First-principles data

We ran r2SCAN on VPd<sub>6</sub>Al [P4/mmm] and found that its net magnetic moment is 0.00 μB/atom. When Tb<sub>2</sub>Ni<sub>2</sub>Sn [P4/mbm] is calculated with r2SCAN, the colour CIELAB (L*) is 78, the colour CIELAB (a*) is 2, the colour CIELAB (b*) is 0.00 and the colour CIELAB (C*) is 2. We ran r2SCAN+U on CuMnTe<sub>4</sub>O<sub>10</sub> [P4<sub>2</sub>/nbc] and found that its elastic constant (C11) is 63.7 GPa, its elastic constant (C12) is 37.8 GPa, its elastic constant (C13) is 34.1 GPa, its elastic constant (C33) is 198 GPa, its elastic constant (C44) is 33.7 GPa and its elastic constant (C66) is 26.1 GPa. We ran r2SCAN + SOC on positive charge carriers (holes) in Y<sub>3</sub>AuO<sub>6</sub> [P-1] and found that its Seebeck coefficient at 900 K (doping 1e+18 per cm³) is 788 μV/K, its Seebeck coefficient at 900 K (doping 1e+19 per cm³) is 590 μV/K, its Seebeck coefficient at 900 K (doping 1e+20 per cm³) is 392 μV/K and its Seebeck coefficient at 900 K (doping 1e+21 per cm³) is 198 μV/K. We ran r2SCAN on LaMgZnGe<sub>2</sub> [I-4m2] and found that its electrons per atom (filled shells, La 5d) is 2.3, its band centre from the Fermi level (filled shells, La 5d) is -2.46 eV, its electrons per atom (filled shells, La 4f) is 0.2, its band centre from the Fermi level (filled shells, La 4f) is -1.45 eV, its electrons per atom (filled shells, Zn 3d) is 10 and its band centre from the Fermi level (filled shells, Zn 3d) is -7.61 eV. We ran r2SCAN on a (170)-oriented surface of MgRhGe<sub>2</sub> [Cmcm] and found that its surface energy is 1.02 J/m2. We ran r2SCAN on SrNiAgGe2 [I-4m2] and found that its electrons per atom (filled shells, Ge 4p) is 3.4 and its band centre from the Fermi level (filled shells, Ge 4p) is -2.84 eV. When Hf2GeAs [R-3m] is calculated with r2SCAN, the formation energy is -0.90 eV/atom.